Simulation summary

formula	symmetry	method	result
monoclinic RuRhPt$_{6}$	C2/m	r2SCAN	elastic stiffness C46 -3.7 GPa
monoclinic Ni$_{2}$Cu$_{2}$Zn	C2/m	r2SCAN	elastic stiffness C44 97.4 GPa; elastic stiffness C55 56.6 GPa; elastic stiffness C66 97.7 GPa; elastic stiffness C15 36.2 GPa; elastic stiffness C25 2.7 GPa; elastic stiffness C35 -39.1 GPa
BaGa2Al2	I4/mmm	r2SCAN	elastic stiffness C11 82.1 GPa; elastic stiffness C12 30.1 GPa; elastic stiffness C13 40.7 GPa; elastic stiffness C33 96.2 GPa; elastic stiffness C44 38.4 GPa; elastic stiffness C66 35.4 GPa
tetragonal Mg$_{5}$Rh$_{4}$In	P4/mmm	r2SCAN	elastic stiffness C11 166 GPa; elastic stiffness C12 73.1 GPa; elastic stiffness C13 68.3 GPa; elastic stiffness C33 109 GPa; elastic stiffness C44 63.4 GPa; elastic stiffness C66 71.7 GPa